Laboratory data

compound, source, Sommerfeld coefficient [mJ/(mol K²)]
Pb (from superconducting magnetic measurements), experimental, 2.9
"Pt0.5Ni0.5 (polycrystal, ordered layered, atomically ordered)", experimental, 11.61
"UBe13 (normal-state C/T at Tc, zero field, 0.937 K)", experimental, 720
Ti4AlN3, experimental, 8.08
U (α), experimental, 9
Au, experimental, 0.743
"Ce5Si3 (I4/mcm, Cr5B3 type, low-temperature value, magnetically ordered state, zero field)", experimental, 1248
Rh0.65Cu0.35 (Rh not removed from surface), experimental, 2.7
"UBe13 (Fm-3c, NaZn13 type, heavy-fermion normal state, low temperature)", experimental, 1100
"Ag (Fm-3m, fcc)", experimental, 0.65
"Nb0.4Mo0.6 (Im-3m, bcc)", experimental, 1.62
"Ni (approximate, from heat capacity below 5 K)", experimental, 7.3
K4Co7O14, experimental, 61.5
Nb0.875Ti0.125, experimental, 8.9
"PbMo6S8 (R-3, Chevrel phase)", experimental, 79
NbO (ordered defect NaCl), experimental, 2.48
"YbGa1.18Si0.82 (P6/mmm, AlB2 type, approximate, in 50 kOe field, nearly independent of Ga content)", experimental, 8.1
Ni3B, experimental, 11.2
Hf0.5Zr0.5V2, experimental, 84.9
"UCoSn (P-62m, ZrNiAl type, low-temperature C/T, lowest T or extrapolated to 0 K)", experimental, 60.9
"Nb0.24Zr0.56B2 (P6/mmm, polycrystal, AlB2 type, arc-melted, not annealed)", experimental, 1.599
"LiV2O4 (spinel, low-temperature limit, approximate)", experimental, 399
"Sc (about 99.8% purity, fit above 1 K)", experimental, 10.9
Mn (γ), experimental, 9.2
NbC0.91, experimental, 2.52
Ag (fcc), experimental, 0.63
Na0.62CoO2, experimental, 26.1
CoSe2 (polycrystal), experimental, 11.01
Cu, experimental, 0.69
CoSi1.015, experimental, 0.459
"NbC (nearly stoichiometric, composition closest to 1:1)", experimental, 2.84
"CsOs2O6 (Fd-3m, β-pyrochlore, approximate)", experimental, 39.96